Simulation summary

| compound | symmetry | system | theory | remark | result |
|---|---|---|---|---|---|
| CuLaPdZn | R3m, #160 | -3.6% (11-20) biaxial strain | r2SCAN+D3(BJ)-ATM+SOC | - | calculated energy band gap 0.00 eV |
| Tm2Ni2Sn | P4/mbm | - | DFT (r2SCAN) | - | electric field gradient (EFG) Vzz at nickel nuclei 7.98 ×10²¹ V/m²; quadrupole asymmetry parameter for nickel 0.35; Ni quadrupolar coupling magnitude 31.3 MHz; Ni NQR frequency ν_NQR (highest line) 16.0 MHz; electric field gradient (EFG) Vzz at tin nuclei 10.6 ×10²¹ V/m²; quadrupole asymmetry parameter for tin 0.00 |
| MgPd9Ta2 | P4/mmm, #123 | - | DFT (r2SCAN) | - | interband ε2 at 0.5 eV 17; interband ε2 at 0.75 eV 19; interband ε2 at 1 eV 22; interband ε2 at 1.25 eV 27; interband ε2 at 1.5 eV 44; interband ε2 at 2 eV 39 |
| Ca3Rh2Sn7 | Cmmm, #65 | - | DFT (r2SCAN) | - | real permittivity ε′ at 633 nm -3.5; Im(ε) at 633 nm 13 |
| YAgCdCl6 | P-31c | - | r2SCAN+rVV10 | - | centre of gravity of the occupied Cl 3p states with respect to the top of the valence band -2.40 eV |
| In2O7Pd2 | Fd-3m, #227 | 300 K | DFT (r2SCAN) | - | frequency at which the normalised accumulated lattice thermal conductivity for 100 nm crystallites reaches 50% 89 1/cm; frequency at which the normalised accumulated lattice thermal conductivity for 100 nm crystallites reaches 90% 263 1/cm |
| C9H13NO4 | P21 | - | hybrid DFT (HSE06) | - | calculated minimum direct band gap 5.46 eV; calculated band gap in the presence of spin-orbit coupling 5.46 eV |
| Ge3La2Pd6 | P-62m, #189 | - | DFT (r2SCAN) | - | interband ε2 at 3 eV 12; interband ε2 at 5 eV 6.9 |
| amorphous As39Si8Ge6Se47 | - | - | a learned potential | - | density 4.027 g/cm^3; number density 33.249 atoms/nm³; mean number of nearest neighbours per atom 2.679 |
| MgO6Pt2 | P-31m, #162 | - | DFT (r2SCAN) | - | elastic constant C11 289 GPa; elastic constant C12 127 GPa; elastic constant C13 99.6 GPa; elastic constant C33 143 GPa; elastic constant C44 71.4 GPa; elastic constant C15 -18.9 GPa |
| TiNbB4 | P6/mmm | - | DFT (r2SCAN) | - | elastic constant C11 656 GPa; elastic constant C12 89.6 GPa; elastic constant C13 142 GPa; elastic constant C33 462 GPa; elastic constant C44 256 GPa |
| BaZn | P4/mmm | on the lattice of BaMg | BLYP | - | DOS within ~0.2 eV of EF 0.698 states/eV per atom; mean carrier speed at the Fermi energy 5.905 10⁵ m/s; free-carrier plasma energy averaged over all directions 4.000 eV; in-plane Drude plasma frequency 4.011 eV; Drude plasma energy ħω_p along the c axis 3.978 eV; directionally averaged resistivity–mean free path product 20.13 10⁻¹⁶ Ω m² |
| Ba4Bi3O12Y | Im-3m, #229 | - | DFT (r2SCAN) | - | formation energy from the elements -2.29 eV/atom |
| YCoGa | Pnma | (100) surface, ending in Y over Co | DFT (r2SCAN) | - | m_loc of the uppermost Co sites 1.45 μB |
| IrAsTe | P213 | (001) surface, 12.3 Å film | mBEEF | - | calculated energy band gap 0.42 eV |
| warwickite BGaMgO4 | - | gap: HSE06, wavelength: 589, thickness: 500 | r2SCAN with independent particles and HSE06's gap, at 589 nm | - | sub-direct-gap refractive index n(589 nm) 1.75; Δn at 589 nm (for hν < direct Eg) 0.045 |
| P21/m MoTe2(001) on Fm-3m Mg2Sn(111) | - | - | r2SCAN+rVV10 with HSE06 band edges | this method failed a lab check: a barrier's change between two metals on one substrate | barrier height ΦBn 0.31 eV; barrier height ΦBp -0.26 eV |
| CuF4K2 | Cmce, #64 | - | r2SCAN+U | - | absolute difference between majority- and minority-spin VBM energies 0.04 eV; CBM offset between the two spin channels 2.24 eV |
| CeCs3La3S8 | R-3m, #166 | - | r2SCAN+rVV10 | - | electron density-of-states effective mass 27 m₀; effective density of states at the conduction band edge at 300 K 3.6e+21 cm⁻³; E_CB2 − E_CB1 0.15 eV; effective mass of a hole (m*h) 1.6 m₀; mdh* 3.2 m₀; VB effective density of states at 300 K 1.5e+20 cm⁻³ |
| K3Sb | P63/mmc | - | r2SCAN+rVV10 shifted to the HSE06 gap | - | ordinary index no at 589 nm (E ⊥ c) 3.32; refractive index along the c axis at 589 nm 3.78 |
| NiPd2Sb4 | C2/m, #12 | - | DFT (r2SCAN) | - | mean atoms-in-molecules (AIM) basin volume for Ni 12.9 Å3; mean atoms-in-molecules (AIM) basin volume for Pd 19.2 Å3; mean atoms-in-molecules (AIM) basin volume for Sb 23.7 Å3 |
| Au5Cu4In | P4/mmm, #123 | - | DFT (r2SCAN) | - | volume per atom 15.5 Å³ per atom |
| Ag6LaZn2 | P4/mmm, #123 | - | DFT (r2SCAN) | - | N(EF) 0.43 per eV per atom |
| BaSnS3 | Pnma | (112) surface, ending in half a plane of S over half a plane of S and 2 S, from the bulk band edges | hybrid DFT (HSE06) | - | CBM depth below vacuum 4.45 eV |